* BaSrMgAs2 (Cmc21), at 2 GPa: SG4 average volume per atom 28 Å3/atom
* Os4Ge3Si (R3): r²SCAN modulus of rigidity 76 GPa, elastic modulus 204 GPa
* TaAl5 (R32): r²SCAN density of electronic states g(E) within roughly 0.2 eV on either side of the Fermi level 0.200 states/eV per atom
* SrPdSi3 (I4mm): PET-OMAD-S (machine-learned potential) (remark: without LO-TO splitting) highest Γ-point phonon frequency 363 cm-1
* KCuO (I4/mmm), 300 K: r²SCAN frequency at 50% cumulative lattice thermal conductivity 45 cm-1, frequency at 90% cumulative lattice thermal conductivity 107 cm-1
* Li2MnV(PO4)2 (P21/m): r2SCAN+U conduction-band density-of-states effective mass 0.59 mₑ, effective density of states for electrons at T = 300 K 1.1e+19 cm⁻³, energy difference from the first conduction band to the next with the same spin 0.49 eV, valence-band hole effective mass 13 mₑ, m_h* (DOS) 13 mₑ, 300 K effective density of valence-band states N_V 1.2e+21 cm⁻³
* C6H6N4S2 (P21/c): r2SCAN+rVV10 compression modulus 19 GPa
* Nb4InGaC2 (P-6m2), neutral carbon vacancy, cell size N_atoms = 32: r2SCAN+SOC density of electronic states g(E) within roughly 0.4 eV on either side of the Fermi level 0.462 states/eV per atom
* CdI2-type hafnium ditelluride: r2SCAN+D3(BJ) formation energy per atom -1.0 eV per atom
* As2Te5 (C2/m): r2SCAN+rVV10 (remark: may be too low, without LO-TO splitting) highest phonon frequency ω_max 207 cm-1
* Sn6PTe3S2 (C2/m): r2SCAN+rVV10 plasma frequency 3.73 eV, Fermi-surface rms average of v_F 7.05 ×10⁵ m/s, ρ_0λ product 26.5 ×10⁻¹⁶ Ω m², minimum unscreened plasma frequency 3.55 eV, maximum plasma frequency 3.95 eV, ρλ along the most favorable axis 24.0 ×10⁻¹⁶ Ω m²
* V2SiTe4 (P21/c): r2SCAN+rVV10 net magnetic moment μ 0.0 μB/atom
* Sr2Pt4GaAl3 (P-4m2): r²SCAN density of states at the Fermi level 0.46 per eV per atom
* AmCm3V4O16 (C222): r²SCAN average volume per atom 14 Å3/atom
* ScPuO4 (R-3m): r2SCAN shifted to the HSE06 gap n(0) 2.38, high-frequency dielectric constant 5.68, refractive index at a wavelength of 589 nm 2.51, birefringence Δn at long wavelengths 0.252, Δn(589 nm) 0.270, Abbe value 13
* AgTeO4 (P2/m): r2SCAN+rVV10 E(VB) − E(VB−1) in the spin channel of the valence-band maximum 0.20 eV
* a-FeCoSiP (atomic ratio Fe:Co:Si:P = 44:17:14:25): r²SCAN (remark: a learned potential made the glass) harmonic heat capacity at 500 K 0.514 J/(g K), harmonic heat capacity at 600 K 0.521 J/(g K)
* SrMoF6 (C2/m), -0.75% biaxial strain parallel to (100): r²SCAN (remark: doubtful: it relaxed to a cell whose proportions differ from the given one's by over 8%) net magnetic moment μ 0.2 μB/atom
* SrLaS2F (P4/nmm): r²SCAN average volume per atom 24 Å3/atom
* HgCd2 (I4/mmm): r²SCAN (ρλ)_max (worst transport axis) 11.4 ×10⁻¹⁶ Ω m²
* Mg5Ga (Amm2): r²SCAN compression modulus 43 GPa
* Sb2O2Se (I4/mmm): r2SCAN shifted to the HSE06 gap n(0) 3.66, high-frequency dielectric constant 13.4, refractive index at a wavelength of 589 nm 4.34, birefringence Δn at long wavelengths 0.603, Δn(589 nm) 0.854, direct absorption edge (α = 1 μm⁻¹) 1.55 eV
* MgCoSnF6 (P312): r2SCAN+U average Mg Bader charge 1.79 e, average Co Bader charge 1.54 e, average Sn Bader charge 1.71 e, average F Bader charge -0.84 e
* Cs2NaErF6 (Fm-3m): r²SCAN effective mass of electrons 0.46 mₑ
* Ba6PtAu2P (R3): r²SCAN average Ba Bader charge 1.13 e, average Pt Bader charge -1.79 e, average Au Bader charge -1.54 e, average P Bader charge -1.93 e
* YMn2Ga2 (I4/mmm): MACE-MPA-0 (machine-learned potential) (remark: not the ground state) minimum optical phonon frequency ω_min at the Γ point (imaginary modes negative) 87.26 cm-1
* LaTiRuO6 (P6322), temperature: 300: Boltzmann equation in r2SCAN+U mean fractional linewidth ⟨Γ/ω⟩ at T = 300 K from the r2SCAN+U phonon Boltzmann equation 2.44 %, proportion of κ_lat due to intermode phonon tunnelling at 300 K (Boltzmann transport, r²SCAN+U) 6.87 %
* double perovskite Ba2YBiO6: r2SCAN with spin–orbit coupling valence-band spin splitting Δ_v 0.00 meV, valence-band spin-splitting coefficient α 0.00 eV Å, spin-splitting energy ΔE (CB) 0.00 meV, linear spin-splitting coefficient of the conduction band 0.00 eV Å
* Nb2Se2ICl (Imm2): r2SCAN+rVV10 abs(C_Q) for Cl 14.6 MHz, highest nuclear quadrupole resonance frequency of chlorine 7.33 MHz
* Y3Mg3PtCuZn (P-6): r²SCAN compression modulus 66 GPa
* Sc2MoIr5B2 (P4/mbm): r²SCAN plasma frequency 4.02 eV, Fermi-surface rms average of v_F 4.37 ×10⁵ m/s, ρ_0λ product 13.7 ×10⁻¹⁶ Ω m², minimum unscreened plasma frequency 2.06 eV, maximum plasma frequency 6.31 eV, ρλ along the most favorable axis 5.64 ×10⁻¹⁶ Ω m²
* NiIrSi2 (Pmm2): r²SCAN intensity reflection coefficient at 450 nm 48 %, intensity reflection coefficient at 550 nm 50 %, intensity reflection coefficient at 633 nm 44 %, intensity reflection coefficient at 650 nm 44 %